Q: What does r²SCAN give for the (111) surface of C15 HoPt<sub>2</sub> (terminated by 3 Pt, with Ho beneath and, on the other side, Ho-terminated, with Pt beneath)?
A: The mean surface energy is 1.76 J/m² and the mean tensile surface stress averaged over directions is 1.3 N/m.

Task: estimate the r²SCAN result for the (010) surface of CuCo<sub>3</sub>(PO<sub>4</sub>)<sub>4</sub> (space group #6) (terminated by 2 O, with Co<sub>2</sub>P<sub>2</sub>O<sub>4</sub>, 2 O and 2 O beneath and, on the other side, O-terminated, with O and CuCoP<sub>2</sub>O<sub>4</sub> beneath).
Answer: mean surface energy 0.35 J/m² and mean tensile surface stress averaged over directions 0.7 N/m

Task: estimate the r²SCAN result for the (101) surface of AuSn<sub>4</sub> intermetallic (space group #88) (Sn-terminated, with Sn, Sn, Sn and Au beneath and, on the other side, Sn-terminated, with Sn and Au beneath).
Answer: mean surface energy 0.39 J/m² and mean tensile surface stress averaged over directions 1.2 N/m

Task: estimate the r²SCAN result for the (001) surface of lanthanum germanide La<sub>5</sub>Ge<sub>6</sub> (space group #65) (La<sub>2</sub>Ge<sub>4</sub>-terminated, with La<sub>3</sub>Ge<sub>2</sub> beneath and, on the other side, La<sub>3</sub>Ge<sub>2</sub>-terminated, with La<sub>2</sub>Ge<sub>4</sub> beneath).
Answer: mean surface energy 1.24 J/m² and mean tensile surface stress averaged over directions 0.9 N/m

Q: What does r²SCAN give for the (010) surface of Cu<sub>2</sub>AuGa intermetallic (space group #59) (AuGa-terminated, with 2 Cu beneath and, on the other side, terminated by 2 Cu, with AuGa beneath)?
A: The mean surface energy is 1.15 J/m² and the mean tensile surface stress averaged over directions is 0.9 N/m.

Task: estimate the r2SCAN+rVV10 result for the (110) surface of CuSn2Sb3 (space group Cc) (ending in Cu over Sb and, on the other side, ending in Sb over Cu).
Answer: mean surface energy 0.69 J/m² and mean tensile surface stress averaged over directions 1.0 N/m

Task: estimate the r²SCAN result for the (010) surface of ScCo<sub>6</sub>Al<sub>5</sub> intermetallic (space group #65) (Co<sub>2</sub>Al<sub>2</sub>-terminated, with Co<sub>2</sub>Al<sub>2</sub> beneath and, on the other side, ScCo<sub>2</sub>Al-terminated, with Co<sub>2</sub>Al<sub>2</sub> beneath).
Answer: mean surface energy 2.18 J/m² and mean tensile surface stress averaged over directions 2.7 N/m

Q: What does r²SCAN give for the (100) surface of Heusler MgNi<sub>2</sub>Sb (terminated by 2 Ni, with MgSb beneath and, on the other side, MgSb-terminated, with 2 Ni beneath)?
A: The mean surface energy is 1.24 J/m² and the mean tensile surface stress averaged over directions is 0.6 N/m.

Q: What does r2SCAN+rVV10 give for the (211) surface of La3Se4 (space group I-43d) (ending in Se over Se and La and, on the other side, ending in Se over La)?
A: The mean surface energy is 0.80 J/m² and the mean tensile surface stress averaged over directions is 0.7 N/m.

Q: What does r2SCAN+rVV10 give for the (110) surface of C<sub>14</sub>H<sub>16</sub>N<sub>2</sub>O<sub>8</sub>Zn (space group #2) (H-terminated, with 2 H, H (out of 3 H) and C beneath and, on the other side, terminated by 2 H (out of 3 H), with H beneath)?
A: The mean surface energy is 0.22 J/m² and the mean tensile surface stress averaged over directions is 0.1 N/m.

Task: estimate the r²SCAN result for the (01-12) surface of Ag2NiCr3Se8 (space group R-3m) (ending in 2 Se over NiCr and, on the other side, ending in Ag over 2 Se).
Answer: mean surface energy 0.60 J/m² and mean tensile surface stress averaged over directions 0.6 N/m

Task: estimate the r²SCAN result for the (0001) surface of CaZnSn intermetallic (space group #194) (Ca-terminated, with ZnSn beneath and, on the other side, ZnSn-terminated, with Ca beneath).
Answer: mean surface energy 1.07 J/m² and mean tensile surface stress averaged over directions -0.5 N/m

Q: What does r²SCAN give for the (001) surface of Ba<sub>2</sub>CaMgAl<sub>2</sub>F<sub>14</sub> (space group #15) (F-terminated, with Mg beneath and, on the other side, F-terminated, with F and BaAlF beneath)?
A: The mean surface energy is 0.79 J/m², the filled surface states above valence top is 0.51 eV, the empty surface states below conduction bottom is 0.63 eV and the mean tensile surface stress averaged over directions is 0.2 N/m.

Q: What does r²SCAN give for the (100) surface of strontium zirconium titanium oxide Sr<sub>4</sub>ZrTi<sub>3</sub>O<sub>12</sub> (space group #123) (Sr<sub>4</sub>O<sub>4</sub>-terminated, with ZrTi<sub>3</sub>O<sub>8</sub> beneath and, on the other side, ZrTi<sub>3</sub>O<sub>8</sub>-terminated, with Sr<sub>4</sub>O<sub>4</sub> beneath)?
A: The mean surface energy is 1.11 J/m², the filled surface states above valence top is 1.00 eV and the mean tensile surface stress averaged over directions is 2.0 N/m.

Q: What does r²SCAN give for the (001) surface of SrPdPt intermetallic (space group #74) (terminated by 2 Pd, with Sr beneath and, on the other side, Sr-terminated, with 2 Pt beneath)?
A: The mean surface energy is 1.22 J/m² and the mean tensile surface stress averaged over directions is 1.8 N/m.

Q: What does r2SCAN+U give for the (001) surface of Mn<sub>2</sub>VO<sub>3</sub>(PO<sub>4</sub>) (space group #8) (terminated by half a plane of Mn, with 2 O beneath)?
A: The mean surface energy is 0.96 J/m² and the mean tensile surface stress averaged over directions is -1.3 N/m.

Q: What does r²SCAN give for the (001) surface of barium ruthenium oxide Ba<sub>2</sub>Ru<sub>7</sub>O<sub>18</sub> (space group #2) (O-terminated, with Ru beneath and, on the other side, O-terminated, with Ba beneath)?
A: The mean surface energy is 0.97 J/m² and the mean tensile surface stress averaged over directions is 0.0 N/m.

Q: What does r²SCAN give for the (100) surface of FeNi<sub>3</sub> intermetallic (space group #12) (FeNi-terminated, with 2 Ni beneath and, on the other side, terminated by 2 Ni, with FeNi beneath)?
A: The mean surface energy is 2.14 J/m² and the mean tensile surface stress averaged over directions is 2.3 N/m.

Q: What does r²SCAN give for the (110) surface of GeSi64 (space group P-43m) (ending in GeSi16 over 16 Si and, on the other side, ending in 16 Si over 16 Si and 16 Si)?
A: The mean surface energy is 1.44 J/m² and the mean tensile surface stress averaged over directions is 0.4 N/m.

Q: What does r²SCAN give for the (110) surface of VIr3 (space group Pm-3m) (ending in VIr over 2 Ir and, on the other side, ending in 2 Ir over VIr)?
A: The mean surface energy is 3.27 J/m² and the mean tensile surface stress averaged over directions is 2.3 N/m.

Q: What does r²SCAN give for the (10-11) surface of tin niobium sulfide SnNbS<sub>2</sub> (space group #194) (Sn-terminated, with S beneath and, on the other side, S-terminated, with S and Nb beneath)?
A: The mean surface energy is 1.05 J/m² and the mean tensile surface stress averaged over directions is 0.0 N/m.

Q: What does r²SCAN give for the (11-20) surface of HfRhGa intermetallic (space group #189) (terminated by half a plane of Ga, with 2 Ga beneath and, on the other side, terminated by half a plane of Ga, with 2 Hf beneath)?
A: The mean surface energy is 2.11 J/m² and the mean tensile surface stress averaged over directions is 1.4 N/m.

Q: What does r²SCAN give for the (001) surface of yttrium cobalt boride YCo<sub>4</sub>B<sub>4</sub> (space group #137) (Y-terminated, with 2 Co beneath and, on the other side, terminated by 2 Co, with 2 B beneath)?
A: The mean surface energy is 2.27 J/m² and the mean tensile surface stress averaged over directions is 2.7 N/m.

Q: What does r²SCAN give for the (11-1) surface of CuSi2P3 (space group Cc) (ending in 2 P over CuSi, 2 P and 2 Si and, on the other side, ending in CuSi over 2 P and 2 Si)?
A: The mean surface energy is 1.04 J/m² and the mean tensile surface stress averaged over directions is 0.9 N/m.